DFT results

According to PBEsol, CdBaF4 (No. 63) (fixed BaMgF4 cell) (remark: without LO-TO splitting) has a top zone-centre optical mode of 521 1/cm.

At the PBEsol level, Al2Ta (No. 65) (remark: without LO-TO splitting) shows a top zone-centre optical mode of 363 1/cm.

At the PET-OMAD-S (machine-learned potential) level, GaZr2Sb3 (No. 115) (remark: without LO-TO splitting) shows a top zone-centre optical mode of 203 1/cm.

According to PBEsol, ordered AlP0.625Sb0.375 (No. 6) (fixed Ga8P5Sb3 cell) (remark: without LO-TO splitting) has a top zone-centre optical mode of 447 1/cm.

According to PET-OMat-S (machine-learned potential), Ga2In2Mg4SrBa (No. 38) (remark: without LO-TO splitting) has a top zone-centre optical mode of 219 1/cm.

At the r2SCAN level, W2ErLiO8 (No. 13) (remark: without LO-TO splitting) shows a top zone-centre optical mode of 923 1/cm.

At the PBEsol level, YSbV2O8 (No. 3) (remark: without LO-TO splitting) shows a top zone-centre optical mode of 915 1/cm.

According to r2SCAN, MgCd2ZnO4 (R3m) (remark: without LO-TO splitting) has a top zone-centre optical mode of 613 1/cm.

According to r2SCAN, K3Eu(PO4)2 (P21/m) (remark: without LO-TO splitting) has a top zone-centre optical mode of 1096 1/cm.

According to r2SCAN, PtNi (No. 221) (fixed NiAl cell) (remark: without LO-TO splitting) has a top zone-centre optical mode of 265 1/cm.

According to LDA, CaAu (Cmcm) (remark: without LO-TO splitting) has a top zone-centre optical mode of 213 1/cm.

According to MACE-MPA-0 (machine-learned potential), AlNi5 (No. 65) (-4.5% uniaxial strain parallel to [001]) (remark: without LO-TO splitting) has a top zone-centre optical mode of 315 1/cm.

At the PET-OMat-S+D3(BJ) (machine-learned potential) level, CdSr2I6 (No. 162) (P = 1.5 GPa) (remark: without LO-TO splitting) shows a top zone-centre optical mode of 152 1/cm.

At the PET-OMat-S (machine-learned potential) level, ZnCuAuTa (No. 216) (remark: without LO-TO splitting) shows a top zone-centre optical mode of 153 1/cm.

At the BEEF-vdW level, AuAgCs2Te2 (No. 187) (-1% uniaxial strain parallel to [0001]) (remark: without LO-TO splitting) shows a top zone-centre optical mode of 115 1/cm.

At the r2SCAN level, HgP2 (No. 33) (+0.75% uniaxial strain parallel to [001]) (remark: without LO-TO splitting) shows a top zone-centre optical mode of 461 1/cm.